First-principles data

In the lab, UO3 (phase not stated) shows a density of 7.3 g/cm³.
Q: What does DFT (r2SCAN) give for UO$_{3}$ [I4$_{1}$/amd, no. 141]?
A: The ρ$_{calc}$ is 7.90 g/cm^3, the energy relative to competing phases is 30 meV atom⁻¹ and the E$_{coh}$ is 6.70 eV per atom.

Task: estimate the DFT (r2SCAN) result for Sc5Sb4S [I4/m].
Answer: bulk modulus K 74 GPa

Q: What does DFT (r2SCAN) give for the (221) facet of Pd$_{3}$Co$_{2}$Fe$_{11}$ [Pm$\bar{3}$m, no. 221]?
A: The specific surface energy is 2.3 J m-2.

Q: What does DFT (r2SCAN) give for a neutral vacant Y site in AgY$_{4}$S$_{2}$ [Cmcm, no. 63] (Y-rich)?
A: The energy of formation is 2.4 eV.

Task: estimate the DFT (r2SCAN) result for the (10$\bar{1}$2) facet of Cr$_{4}$ZnSe$_{3}$S [P$\bar{3}$1m, no. 162].
Answer: specific surface energy 0.6 J m-2

Q: What does DFT (r2SCAN) give for Ga$_{4}$PtRh$_{2}$Ru [R$\bar{3}$m, no. 166]?
A: The real dielectric function ε$_{1}$(633 nm) is 1.8 and the ε$_{2}$ at 633 nm is 23.

Q: What does r2SCAN+rVV10 give for P-6m2 MoC(10-11) on P-3m1 MgO2H2(0001)?
A: The minimum interfacial distance is 2.00 Å and the interface dipole is 3.03 eV.

Task: estimate the DFT (r2SCAN) result for Y3PtLi2 [P-3m1].
Answer: electronic density of states near the Fermi level (within about 0.2 eV) 0.566 states/eV per atom

Q: What does GAM give for SnSc$_{4}$Te$_{3}$ [Pm$\bar{3}$m, no. 221]?
A: The mean atomic volume is 26 Å^3/atom.

Q: What does r2SCAN+rVV10 give for RhTaMoO7 [C2]?
A: The mean atomic volume is 11 Å^3/atom.

Task: estimate the DFT (r2SCAN) result for a dilute In solute in HfGe2 [Cmcm] (remark: it replaces Ge; with a chemical potential of -0.06 eV for the replaced atom).
Answer: heat of solution ΔH$_{sol}$ from the pure element 0.33 eV

Task: estimate the DFT (r2SCAN) result for SnTaHfC [P$\bar{3}$m1, no. 164].
Answer: shear modulus μ 93.4 GPa, E 235 GPa, Poisson's ratio 0.26, ρ$_{calc}$ 12.4 g/cm^3, bulk modulus (K) 161 GPa and universal elastic anisotropy index 0.19

Q: What does r2SCAN+rVV10 give for Cu2CdGeTe4 [I-42m]?
A: The average Cu Bader charge is 0.21 e, the average Cd Bader charge is 0.57 e, the average Ge Bader charge is 0.42 e and the average Te Bader charge is -0.35 e.

Q: What does r2SCAN+rVV10 give for NpBiBaO$_{2}$ [P1, no. 1]?
A: The mean atomic volume is 26 Å^3/atom.

Task: estimate the DFT (r2SCAN) result for Na2Am(CO3)(PO4) [P21/m].
Answer: electron effective mass along a 5.1 m_0

Task: estimate the hybrid DFT (HSE06) result for HgPbS$_{2}$ [P2$_{1}$/m, no. 11] (on the lattice of PbSnS2).
Answer: computed band-gap energy 1.0 eV